First-principles data

optB88-vdW predicts that SrZrF6 (Fm-3m) has a volume of the unit cell (32 atoms) of 710.4 Å³ and a volume per atom of 22.20 Å³. r²SCAN gives potassium beryllium phosphide (KBeP) (P6_3/mmc) a volume of the unit cell of 124.6 Å³ and a number of formula units Z of 2.